DFT results

A-site-ordered spinel LiInCr₄S₈; r2SCAN (remark: without scattering by spins); lattice thermal conductivity κ_a at 300 K from r2SCAN BTE calculations 15.23 W/m-K; BTE-calculated b-direction phonon thermal conductivity κ_ph at 300 K in r2SCAN 15.23 W/m-K; c-axis phonon thermal conductivity κ_ph at T = 300 K (Boltzmann transport equation, r²SCAN meta-GGA) 15.23 W/m-K; κ_L (avg., isotopically pure, 300 K, r2SCAN-BTE) 15.40 W/m-K; phonon thermal conductivity κ_ph in the direction where it is highest, from the Boltzmann equation with r2SCAN at 300 K 15.23 W/m-K
Rb2P2S6 (Immm); r²SCAN+rVV10; mean Bader basin volume V_Bader of Rb 27.2 Å^3; mean Bader basin volume V_Bader of P 10.2 Å^3; mean Bader basin volume V_Bader of S 31.8 Å^3
SnGeSe2 (Pmc21); r²SCAN+rVV10; electron effective mass parallel to the layers 0.43 m_0; electron density-of-states effective mass 0.60 m_0; N_c at 300 K 1.2e+19 per cm³; energy offset of the second conduction band from the first 0.31 eV; hole effective mass m_h* 0.53 m_0; in-plane hole mass 0.49 m_0
TaAuZn (P4/nmm); r2SCAN; absorptive part of the interband relative permittivity at 0.5 eV 39; absorptive part of the interband relative permittivity at 0.75 eV 34; absorptive part of the interband relative permittivity at 1 eV 26; absorptive part of the interband relative permittivity at 1.25 eV 21; absorptive part of the interband relative permittivity at 1.5 eV 29; absorptive part of the interband relative permittivity at 2 eV 23
Gd3WO6(BO3) (P63); r²SCAN and HSE06; high-frequency dielectric constant ε_∞ 3.99; ionic contribution to the dielectric constant 11.6; refr. index 2.00; refractive index anisotropy (Δn) 0.020; optical reflectivity at photon energies below E_g 0.111; electronic contribution to the polarizability 20.5 Å³ per formula unit
CdZn₄STe₄ (I-4), fixed MgZn₄STe₄ cell; r2SCAN; softest optical mode frequency at q = 0 (negative if unstable) 58.11 1/cm; direction-averaged optical dielectric constant 7.499; long-wavelength index of refraction (isotropic average) 2.738
NpSi₃ (Pm-3m); r2SCAN; D_calc 8.24 g cm⁻³
CaAg4Sb2 (R-3m); PBEsol; near-Fermi-level density of states (DOS, window half-width ≈ 0.2 eV) 0.172 states/eV per atom; Hill shear modulus 16.64 GPa; Young's modulus (Voigt–Reuss–Hill average) 46.01 GPa; elastic stiffness constant C11 130.6 GPa; elastic stiffness constant C12 61.44 GPa; elastic stiffness constant C13 36.51 GPa
CaNi₃ (R-3m); r²SCAN+rVV10 (remark: the magnetic order is undecided); net magnetization 0.26 μB per atom
Mg₂CdZnTe₄ (P3m1); r2SCAN; atomic volume 32.9 Å^3/atom
TaW₃N₄ (Amm2); PBEsol; softest optical mode frequency at q = 0 (negative if unstable) 110.1 1/cm; electron-phonon coupling strength λ 1.171; electronic mean free path at T = 300 K 2.666 nm
spinel Li₂NiMn₃O₈; r²SCAN+U shifted to the HSE06 gap; n_∞ 2.30; high-frequency dielectric constant ε_∞ 5.27; refractive index at a wavelength of 589 nm 2.42; Abbe coefficient 13; lowest photon energy with direct absorption coefficient α_dir ≥ 1 μm⁻¹ 3.59 eV; calculated onset energy in excess of the band gap E_g 0.45 eV